{"formula": "hexagonal Co7Mo", "sg": "No. 187", "xc": "EAM (force field)", "conventional cell volume [Å³]": 93.72, "number of atoms in the cell": 8}
{"formula": "rhombohedral ordered Rb0.8Cs0.2H", "sg": "No. 166", "xc": "r²SCAN", "conventional cell volume (hexagonal axes) [Å³]": 842.3, "number of atoms in the cell": 30}
{"formula": "Ni2H", "sg": "R-3m", "xc": "MACE-MPA-0 (machine-learned potential)", "conventional cell volume (hexagonal axes, 9 atoms) [Å³]": 71.09}
{"formula": "WN", "sg": "P63mc", "xc": "GGA-PBE", "conventional cell volume [Å³]": 47.12, "number of atoms in the cell": 4}
{"formula": "Sr2GaSnN", "sg": "P21/m", "xc": "r²SCAN+rVV10", "conventional cell volume (Z = 2) [Å³]": 253.2, "volume per atom [Å³]": 25.32}
{"formula": "triclinic AlCu5La12Si3Se12S16", "sg": "No. 1", "xc": "rev-vdW-DF2", "conventional cell volume (Z = 1) [Å³]": 1139, "volume per atom [Å³]": 23.24}
{"formula": "orthorhombic V2Si", "sg": "No. 62", "xc": "r²SCAN", "conventional cell volume [Å³]": 159.6, "number of formula units Z": 4}
{"formula": "CaZn", "sg": "Pm-3m", "xc": "r²SCAN", "conventional cell volume [Å³]": 48.89, "number of atoms in the cell": 2, "volume per atom [Å³]": 24.44}
{"formula": "tetragonal NiAlLa2O6", "sg": "No. 123", "xc": "GGA-PBEsol", "conventional cell volume [Å³]": 108.3, "number of atoms in the cell": 10, "volume per atom [Å³]": 10.83}
{"formula": "orthorhombic In4SeS5", "sg": "No. 59", "xc": "r²SCANh", "conventional cell volume [Å³]": 491.8, "number of formula units Z": 2, "volume per atom [Å³]": 24.59}
{"formula": "cubic InIrCa2", "sg": "No. 225", "xc": "GGA-PBE", "conventional cell volume (16 atoms) [Å³]": 375.0}
{"formula": "tetragonal Ru2ScZr2Mg", "sg": "No. 107", "xc": "PET-OMAD-S (machine-learned potential)", "conventional cell volume (24 atoms) [Å³]": 439.5}
{"formula": "triclinic Hf4Cr3Ag2Si3O24", "sg": "No. 1", "xc": "r²SCAN", "conventional cell volume [Å³]": 1115, "number of atoms in the cell": 72}
{"formula": "monoclinic C20H18O2", "sg": "No. 14", "xc": "r²SCAN+rVV10", "conventional cell volume (80 atoms) [Å³]": 726.4}
{"formula": "rhombohedral Ti15CrS32", "sg": "No. 166", "xc": "r²SCANh", "conventional cell volume (hexagonal axes) [Å³]": 2809, "number of formula units Z": 3}
{"formula": "tetragonal Ru2HfY", "sg": "No. 123", "xc": "r²SCAN", "conventional cell volume [Å³]": 72.44, "number of atoms in the cell": 4}
{"formula": "tetragonal NiMnCa2O6", "sg": "No. 123", "xc": "SevenNet-l3i5 (machine-learned potential)", "conventional cell volume [Å³]": 109.9, "number of formula units Z": 1, "volume per atom [Å³]": 10.99}
{"formula": "rhombohedral B2NP", "sg": "No. 160", "xc": "SevenNet-0 (machine-learned potential)", "conventional cell volume (hexagonal axes, 12 atoms) [Å³]": 104.8}
{"formula": "rhombohedral Ba2OS", "sg": "No. 166", "xc": "GGA-PBEsol", "conventional cell volume (hexagonal axes) [Å³]": 310.2, "number of atoms in the cell": 12}
{"formula": "rhombohedral FeNb3P6O24", "sg": "No. 146", "xc": "r²SCAN+U", "conventional cell volume (hexagonal axes) [Å³]": 1440, "number of formula units Z": 3, "volume per atom [Å³]": 14.12}
{"formula": "hexagonal SnYNa", "sg": "No. 189", "xc": "r²SCAN", "conventional cell volume [Å³]": 245.5, "number of formula units Z": 3, "volume per atom [Å³]": 27.28}
{"formula": "rhombohedral Zr3ON", "sg": "No. 161", "xc": "MACE-MPA-0 (machine-learned potential)", "conventional cell volume (hexagonal axes, Z = 6) [Å³]": 441.1}
{"formula": "orthorhombic InLiSSe", "sg": "No. 24", "xc": "PET-MAD-S 1.6 (machine-learned potential)", "conventional cell volume (16 atoms) [Å³]": 391.5}
{"formula": "wurtzite CdTe", "sg": "P63mc", "xc": "PET-OMat-S (machine-learned potential)", "conventional cell volume [Å³]": 145.5, "number of formula units Z": 2}
{"formula": "monoclinic Ni3CoGe2Si2", "sg": "No. 6", "xc": "MACE-MPA-0 (machine-learned potential)", "conventional cell volume (Z = 1) [Å³]": 101.8}
{"formula": "rhombohedral Zn14Rh3Y2", "sg": "No. 166", "xc": "r²SCAN", "conventional cell volume (hexagonal axes, Z = 3) [Å³]": 886.9, "volume per atom [Å³]": 15.56}
{"formula": "trigonal PGaSO6", "sg": "No. 149", "xc": "r²SCAN", "conventional cell volume [Å³]": 85.81, "number of formula units Z": 1}
{"formula": "monoclinic RuPbO3", "sg": "No. 11", "xc": "HSE06+D3", "conventional cell volume [Å³]": 131.3, "number of formula units Z": 2}
{"formula": "tetragonal ZrSeS", "sg": "No. 115", "xc": "r²SCAN", "conventional cell volume [Å³]": 605.6, "number of atoms in the cell": 24, "volume per atom [Å³]": 25.23}
{"formula": "K2Li2Ba4Ag4Po3Te9", "sg": "Pmm2", "xc": "r²SCAN", "conventional cell volume [Å³]": 770.6, "number of formula units Z": 1}
{"formula": "monoclinic NaK2SbCl6", "sg": "No. 14", "xc": "HSEsol", "conventional cell volume (Z = 2) [Å³]": 559.4, "volume per atom [Å³]": 27.97}
{"formula": "orthorhombic CsICl2", "sg": "No. 58", "xc": "r²SCAN+rVV10", "conventional cell volume (Z = 2) [Å³]": 298.0}